Calculated properties

rhombohedral nickel monotelluride (space group No. 160) by r2SCAN => colour CIELAB (L*) 80, colour CIELAB (a*) -2, colour CIELAB (b*) 10, colour CIELAB (C*) 10
orthorhombic Al<sub>2</sub>Ba<sub>2</sub>Zn (space group No. 71) by r2SCAN => colour CIELAB (L*) 73, colour CIELAB (a*) 3, colour CIELAB (b*) 3, colour CIELAB (C*) 4
monoclinic Cu<sub>2</sub>SnSr<sub>2</sub> (space group No. 15) by r2SCAN => colour CIELAB (L*) 79, colour CIELAB (a*) -1, colour CIELAB (b*) 7, colour CIELAB (C*) 7
orthorhombic Ni<sub>5</sub>ScSi<sub>2</sub> (space group No. 71) by r2SCAN => colour CIELAB (L*) 80, colour CIELAB (a*) 2, colour CIELAB (b*) 8, colour CIELAB (C*) 9
HfPtAl2 (space group Cmcm) by r2SCAN => colour CIELAB (L*) 79, colour CIELAB (a*) 0.00, colour CIELAB (b*) 2, colour CIELAB (C*) 2
orthorhombic Ga<sub>2</sub>Hf<sub>3</sub>Ir<sub>2</sub>NiZn (space group No. 38) by r2SCAN => colour CIELAB (L*) 76, colour CIELAB (a*) 2, colour CIELAB (b*) 1, colour CIELAB (C*) 2
rhombohedral SSc<sub>2</sub>Se (space group No. 160) by r2SCAN => colour CIELAB (L*) 71, colour CIELAB (a*) 6, colour CIELAB (b*) 29, colour CIELAB (C*) 30
orthorhombic B<sub>4</sub>ReY (space group No. 55) by r2SCAN => colour CIELAB (L*) 72, colour CIELAB (a*) -1, colour CIELAB (b*) 2, colour CIELAB (C*) 2
monoclinic Hf<sub>4</sub>SSe<sub>5</sub> (space group No. 12) by r2SCAN => colour CIELAB (L*) 75, colour CIELAB (a*) 2, colour CIELAB (b*) 3, colour CIELAB (C*) 4
Sc4BiSb2Te (space group P2/m) by r²SCAN+rVV10 => colour CIELAB (L*) 70, colour CIELAB (a*) -1, colour CIELAB (b*) -1, colour CIELAB (C*) 1
orthorhombic AlTaTi<sub>2</sub> (space group No. 63) by r2SCAN => colour CIELAB (L*) 78, colour CIELAB (a*) 0.00, colour CIELAB (b*) 1, colour CIELAB (C*) 1
Mg3Ta2Al18 (space group Fd-3m) by r2SCAN => colour CIELAB (L*) 85, colour CIELAB (a*) 2, colour CIELAB (b*) -1, colour CIELAB (C*) 2
orthorhombic BSnZr<sub>3</sub> (space group No. 63) by r2SCAN => colour CIELAB (L*) 73, colour CIELAB (a*) 1, colour CIELAB (b*) 1, colour CIELAB (C*) 2
IrCuAu (space group P4/nmm) by r2SCAN => colour CIELAB (L*) 86, colour CIELAB (a*) -1, colour CIELAB (b*) 3, colour CIELAB (C*) 3
VMoCr2 (space group F-43m) by r2SCAN => colour CIELAB (L*) 82, colour CIELAB (a*) 0.00, colour CIELAB (b*) 1, colour CIELAB (C*) 1
orthorhombic Co<sub>2</sub>GaHf<sub>2</sub> (space group No. 71) by r2SCAN => colour CIELAB (L*) 77, colour CIELAB (a*) 2, colour CIELAB (b*) 3, colour CIELAB (C*) 3
hexagonal CaNi<sub>6</sub>Sb<sub>4</sub> (space group No. 187) by r2SCAN => colour CIELAB (L*) 72, colour CIELAB (a*) 0.00, colour CIELAB (b*) 3, colour CIELAB (C*) 3
monoclinic In<sub>2</sub>RuY<sub>4</sub> (space group No. 12) by r2SCAN => colour CIELAB (L*) 77, colour CIELAB (a*) 0.00, colour CIELAB (b*) 2, colour CIELAB (C*) 3
orthorhombic Ga<sub>2</sub>LaNiZn (space group No. 44) by r2SCAN => colour CIELAB (L*) 76, colour CIELAB (a*) 3, colour CIELAB (b*) -1, colour CIELAB (C*) 3
orthorhombic BaBiPd<sub>2</sub> (space group No. 59) by r²SCAN+rVV10 => colour CIELAB (L*) 72, colour CIELAB (a*) -5, colour CIELAB (b*) 10, colour CIELAB (C*) 11
orthorhombic CaGa<sub>3</sub>La (space group No. 63) by r2SCAN => colour CIELAB (L*) 76, colour CIELAB (a*) -1, colour CIELAB (b*) 2, colour CIELAB (C*) 3
tetragonal GePt<sub>2</sub> (space group No. 129) by r2SCAN => colour CIELAB (L*) 78, colour CIELAB (a*) 0.00, colour CIELAB (b*) 5, colour CIELAB (C*) 5
rhombohedral AgCa<sub>3</sub>Cu<sub>8</sub> (space group No. 160) by r2SCAN => colour CIELAB (L*) 82, colour CIELAB (a*) 3, colour CIELAB (b*) 7, colour CIELAB (C*) 8
tetragonal AgPrSb<sub>2</sub> (space group No. 129) by r²SCAN+rVV10 => colour CIELAB (L*) 73, colour CIELAB (a*) 1, colour CIELAB (b*) 0.00, colour CIELAB (C*) 1
rhombohedral BiFeLa<sub>3</sub> (space group No. 160) by r²SCAN+rVV10 => colour CIELAB (L*) 74, colour CIELAB (a*) 2, colour CIELAB (b*) -1, colour CIELAB (C*) 2
Nb2WSi6 (space group C222) by r2SCAN => colour CIELAB (L*) 77, colour CIELAB (a*) 0.00, colour CIELAB (b*) 0.00, colour CIELAB (C*) 0.00
orthorhombic AgScTi (space group No. 63) by r2SCAN => colour CIELAB (L*) 79, colour CIELAB (a*) -1, colour CIELAB (b*) 0.00, colour CIELAB (C*) 1
tetragonal AlB<sub>2</sub>Ni<sub>5</sub>Zn<sub>2</sub> (space group No. 127) by r2SCAN => colour CIELAB (L*) 78, colour CIELAB (a*) -3, colour CIELAB (b*) 10, colour CIELAB (C*) 10
monoclinic AgCu<sub>2</sub>Zn<sub>8</sub> (space group No. 12) by r2SCAN => colour CIELAB (L*) 89, colour CIELAB (a*) 1, colour CIELAB (b*) 0.00, colour CIELAB (C*) 1
tetragonal Ga<sub>2</sub>PtTi<sub>2</sub> (space group No. 127) by r2SCAN => colour CIELAB (L*) 78, colour CIELAB (a*) -2, colour CIELAB (b*) 2, colour CIELAB (C*) 3
YTa2N4 (space group Cmcm) by r2SCAN => colour CIELAB (L*) 61, colour CIELAB (a*) -3, colour CIELAB (b*) -2, colour CIELAB (C*) 4
tetragonal Ag<sub>3</sub>Pd<sub>4</sub>Sb (space group No. 139) by r2SCAN => colour CIELAB (L*) 80, colour CIELAB (a*) 2, colour CIELAB (b*) 2, colour CIELAB (C*) 3